| Crystal | Space group | Case | Functional | Remark | Result |
|---|---|---|---|---|---|
| Mg2Pd9Au | P4/mmm | - | DFT (r2SCAN) | - | interband ε2 (0.5 eV) 132; interband ε2 (0.75 eV) 61; interband ε2 (1 eV) 34; interband ε2 (1.25 eV) 26; interband ε2 (1.5 eV) 21; interband ε2 (2 eV) 16 |
| Hf6FeSi2 | P-62m | - | DFT (r2SCAN) | - | states at Fermi level with spin-orbit coupling 0.77 per eV per atom; cohesive energy with spin-orbit coupling 6.03 eV/atom |
| Ta2HgBr6 | C2/m | - | SOGGA | doubtful: it includes the strain energy of another functional's geometry | formation energy -0.81 eV per atom |
| ordered In0.75Ga0.25 | Pm-3m | cell parameters taken from Mg3Ga | hybrid DFT (HSE06) | - | calculated band gap 0.00 eV |
| Na3EuBr6 | R3 | - | hybrid DFT (HSE06) | - | calculated least direct gap 1.56 eV |
| LaAgMg2F8 | I4/mmm | - | hybrid DFT (HSE06) | - | calculated band gap 4.97 eV |
| amorphous Ta2O5 | - | substitutional chromium impurity at the tantalum site, mean across sites | hybrid DFT (HSE06) | this method missed its lab check; a learned potential made the glass | vertical level above valence band (charge -1 to -2) 4.05 eV; vertical level below conduction band (charge -1 to -2) 0.84 eV; vertical level above valence band (charge -2 to -1) 0.93 eV; vertical level below conduction band (charge -2 to -1) 3.96 eV; vertical level above valence band (charge -3 to -2) 2.26 eV; vertical level below conduction band (charge -3 to -2) 2.63 eV |
| Ba3Co(CN)3 | P6_3/m | - | DFT (r2SCAN) | - | quadrupole coupling size (N) 1.79 MHz; highest NQR line (N) 1.77 MHz |
| Ag2Au6Zn | P4_2/mnm | - | DFT (r2SCAN) | - | absorption of a small sphere in water (400 to 700 nm) 33 μm²/μm³; absorption of a small sphere in water (700 to 1350 nm) 1.0 μm²/μm³ |
| ZrPd3Au3 | P6_3/m | - | DFT (r2SCAN) | - | states at the Fermi level per eV per atom of its element (Zr 4d) 0.66; states at the Fermi level per eV per atom of its element (Pd 4d) 0.29; states at the Fermi level per eV per atom of its element (Au 5d) 0.074 |
| Ti3Ru | Fm-3m | at 5 gigapascals | PBEsol+DMFT | - | largest lasting moment of a d shell in the paramagnet 0.653 μB; largest instantaneous moment of a d shell 1.768 μB; mass enhancement of the quasiparticles 1.374 |
| MnScAlS4 | Imma | at 300 K | DFT (r2SCAN) | - | frequency below which heat is carried in 100 nm grains (50%) 68 cm-1; frequency below which heat is carried in 100 nm grains (90%) 233 cm-1 |
| Bi2Mg4O9 | P-3c1 | O vacancy, site 12g at 0.03 0.37 0.92 | DD-RSH-CAM | further charges may be stable | transition level above valence band (+2/+1) 1.83 eV; transition level below conduction band (+2/+1) 2.17 eV; transition level above valence band (+1/0) 2.38 eV; transition level below conduction band (+1/0) 1.62 eV |
| YSc3Cu4 | P4/mmm | - | DFT (r2SCAN) | metallic, and in good metals electrons carry most of the heat | bulk over shear modulus 2.33; longitudinal sound speed 5.03 km/s; transverse sound speed 2.63 km/s; mean sound speed 2.94 km/s; Debye temperature 335 K; minimum lattice thermal conductivity 0.84 W/(m K) |
| LuRu3O9 | P2_1/m | - | DFT (r2SCAN) | - | bulk over shear modulus 1.67; longitudinal sound speed 6.45 km/s; transverse sound speed 3.72 km/s; mean sound speed 4.13 km/s; Debye temperature 548 K; minimum lattice thermal conductivity 1.5 W/(m K) |
| La4RhIn12 | Im-3m | - | DFT (r2SCAN) | - | states at the Fermi level per eV per atom of its element (La 5d) 0.41; states at the Fermi level per eV per atom of its element (La 4f) 0.091; states at the Fermi level per eV per atom of its element (Rh 4d) 0.36; states at the Fermi level per eV per atom of its element (In 5s) 0.056; states at the Fermi level per eV per atom of its element (In 5p) 0.20 |
| K2LiAlH6 | R-3m | potassium self-interstitial, in equilibrium with the host's decomposition products | r2SCAN with HSE06 band edges | - | formation energy with Fermi level in mid gap 2.32 eV |
| BaMoS3 | P2_1/m | - | PET-MAD, harmonic, on a structure that the potential relaxed and DFT didn't | - | lowest optical phonon at Γ (negative if imaginary) by a learned potential 10 cm⁻¹; highest phonon at Γ without the LO shift by a learned potential 443 cm⁻¹; lowest phonon among the waves that double the cell (negative if imaginary) by a learned potential 6 cm⁻¹; most imaginary phonon (negative, or 0 if there is none) by a learned potential 0 cm⁻¹; top of the phonon spectrum by a learned potential 443 cm⁻¹; mean phonon frequency by a learned potential 214 cm⁻¹ |
| Rb4RuO4 | C2/m | sheared by +3.38% between the [100] and [010] axes | hybrid DFT (HSE06) | - | calculated band gap 1.96 eV |
| Sr4Ca5 | I4/mmm | - | DFT (r2SCAN) | - | nearest neighbours (Sr–Ca) 3.99 Å; nearest neighbours (Ca–Ca) 4.01 Å |
| Ru2AlSn | P4/mmm | - | DFT (r2SCAN) | - | states at Fermi level with spin-orbit coupling 0.37 per eV per atom |
| ordered Sn0.5Ge0.4Si0.1 | I-4 | - | DFT (LDA) | - | transverse speed of sound in a polycrystal 2.616 km/s; elastic Debye temperature 287.6 K |
| Ba10PtV6O24 | P-3 | - | r2SCAN+U | - | density 5.01 g/cm³; energy above competing phases 25 meV/atom |
| (001) NdNi2Sn2 surface | P4/nmm | Ni termination above 2 Sn | DFT (r2SCAN) | - | work function 4.43 eV |
| ordered TlI0.5Br0.5 | P4/mmm | - | r2SCAN+rVV10 | - | formation energy -0.79 eV per atom |
| MgZr4Ag | P4/mmm | - | DFT (r2SCAN) | - | resistivity times mean free path along worst axis 21.2 ×10⁻¹⁶ Ω m² |
| C10H9N3 | P-1 | - | r2SCAN+D3(BJ) | doubtful | mean electron effective mass 5.04 electron masses |
| ZrPd4Al3 | R-3m | - | DFT (r2SCAN) | - | mean Bader basin volume (Zr) 14.0 Å³; mean Bader basin volume (Pd) 22.3 Å³; mean Bader basin volume (Al) 7.2 Å³ |
| Rb3Sb2Br9 | P2_1/c | bromine vacancy, at (0.18, 0.7, 0.61) on a 4e lattice site | hybrid DFT (HSE06) | - | transition level above valence band (+1/0) 1.52 eV; transition level below conduction band (+1/0) 1.23 eV; transition level above valence band (0/-1) 2.09 eV; transition level below conduction band (0/-1) 0.67 eV |
| MgGa2Te2Se2 | C2 | - | hybrid DFT (HSE06) | - | calculated band gap 2.38 eV |
| Ba2CaTeO6 | Fm-3m | - | DFT (r2SCAN) | - | electronic permittivity by r2SCAN 3.68 |
| AlF3(01−12) (rhombohedral trifluoride structure)–CuAu(101) interface | - | - | r2SCAN+rVV10 | this method failed a lab check: a work of adhesion's change between two substrates | work of separation 0.50 J/m²; work of adhesion (at most twice the metal's surface energy) 0.50 J/m²; contact angle 130 degrees |